Zr2Te5S (space group Pm) by r2SCAN+D4 -> unit-cell volume 234.5 Å³, number of atoms in the cell 8
rhombohedral WSe2 (tungsten selenide) (space group R-3m, #166) by rev-vdW-DF2 -> volume of the unit cell (hexagonal axes) 363.8 Å³, number of atoms in the cell 18, volume per atom 20.21 Å³
tetragonal Ca2ZnGe2O7 (space group P-421m, #113) by r2SCAN -> volume of the conventional unit cell (24 atoms) 326.4 Å³
trigonal BeCd2S3 (beryllium cadmium sulfide) (space group P-3m1, #164) by PBEsol -> cell volume V 102.7 Å³, number of atoms in the cell 6, volume per atom 17.12 Å³
triclinic NaLiNi2O4 (sodium lithium nickel oxide) (space group P-1, #2) by BEEF-vdW -> cell volume V 77.27 Å³, number of formula units Z 1
tetragonal ZrAgGe2 (zirconium silver germanide) (space group P4/nmm, #129) by MACE-MPA-0 (machine-learned potential) -> unit cell volume 145.8 Å³, number of atoms in the cell 8
tetragonal intermetallic Sc3TiIn4 (space group I4/mmm, #139) by HSE06 -> volume of the conventional unit cell (Z = 2) 346.2 Å³
AlNbN2 (space group P63/mmc) by r2SCAN -> cell volume 75.52 Å³, number of formula units Z 2
orthorhombic CsKAgAs (cesium potassium silver arsenide) (space group Ama2, #40) by PBEsol -> cell volume V 519.1 Å³, number of formula units Z 4, volume per atom 32.45 Å³
tetragonal intermetallic Tm2CoIn8 (space group P4/mmm, #123) by PBEsol -> unit cell volume 240.9 Å³, number of formula units Z 1, volume per atom 21.90 Å³
hexagonal La2NiBeI (lanthanum nickel beryllium iodide) (space group P-6m2, #187) by r2SCAN+rVV10 -> unit cell volume (5 atoms) 127.2 Å³
monoclinic Sn(PO4)F (space group C2/c, #15) by r2SCAN -> volume of the unit cell (28 atoms) 367.4 Å³, volume per atom 13.12 Å³
Sr2ThLi2Te5 (space group C2/m) by SevenNet-l3i5 (machine-learned potential) -> cell volume (20 atoms) 652.6 Å³
tetragonal intermetallic Sc6InAgZn4 (space group I4/mmm, #139) by PBEsol -> conventional cell volume (24 atoms) 452.3 Å³
cubic W6AlGe (tungsten aluminum germanide) (space group Pm-3, #200) by r2SCAN -> cell volume V (8 atoms) 122.4 Å³
Ca2CdSe2F2 (space group P-4m2) by r2SCAN -> conventional cell volume 139.7 Å³, number of atoms in the cell 7
tetragonal Ca2RuN2 (calcium ruthenium nitride) (space group I4/mmm, #139) by SevenNet-l3i5 (machine-learned potential) -> unit-cell volume (10 atoms) 162.3 Å³, volume per atom 16.23 Å³
rhombohedral Li4PaPu3S8 (lithium protactinium plutonium sulfide) (space group R-3m, #166) by r2SCAN -> cell volume V (hexagonal axes) 1035 Å³, number of atoms in the cell 48, volume per atom 21.56 Å³
rhombohedral MgZn3Ge2O8 (space group R-3m, #166) by rigid-ion Morse (force field) -> volume of the conventional unit cell (hexagonal axes) 425.2 Å³, number of formula units Z 3, volume per atom 10.12 Å³
monoclinic intermetallic Pd7Ni3 (space group C2/m, #12) by MACE-MPA-0 (machine-learned potential) -> unit-cell volume (20 atoms) 283.5 Å³
rhombohedral InGa6P3As4 (space group R3m, #160) by PBEsol -> unit cell volume (hexagonal axes) 937.0 Å³, number of formula units Z 3
hexagonal NbC (niobium carbide) (space group P63/mmc, #194) by r2SCAN -> cell volume V 134.8 Å³, number of formula units Z 6
cubic Pb2Y2O7 (lead yttrium oxide) (space group Fd-3m, #227) by r2SCAN -> volume of the unit cell (Z = 8) 1213 Å³
K2Zn(CO3)2 (space group C2/m) by r2SCAN -> conventional cell volume (Z = 2) 263.8 Å³, volume per atom 11.99 Å³
WAsI (space group Pm) by rev-vdW-DF2 -> unit cell volume (12 atoms) 281.0 Å³
triclinic W3TeO12 (space group P1, #1) by r2SCAN -> volume of the unit cell (Z = 1) 201.9 Å³
triclinic Cd2N2SeS5 (space group P1, #1) by r2SCAN+D3(BJ) -> cell volume V (10 atoms) 186.9 Å³, volume per atom 18.69 Å³
trigonal GaAlP2 (gallium aluminum phosphide) (space group P3m1, #156) by GFN1-xTB (tight binding) -> unit cell volume 87.72 Å³, number of formula units Z 1, volume per atom 21.93 Å³
cubic ThP2 (thorium phosphide) (space group Fm-3m, #225) by r2SCAN+rVV10 -> unit cell volume (12 atoms) 300.4 Å³
tetragonal Ga2BC2 (space group I4/mmm, #139) by MACE-MPA-0 (machine-learned potential) -> volume of the conventional unit cell 112.4 Å³, number of formula units Z 2
hexagonal Pu3Br3Cl5 (space group P-62m, #189) by r2SCAN+rVV10 -> cell volume (11 atoms) 377.2 Å³, volume per atom 34.29 Å³
orthorhombic SmFeO3 (samarium iron oxide) (space group Pnma, #62) by PBEsol -> unit cell volume 214.3 Å³, number of atoms in the cell 20